DFT results

Hf2Ti2BiSb in I4mm / r²SCAN / density of states within about 0.4 eV of the Fermi level 0.639 states/eV per atom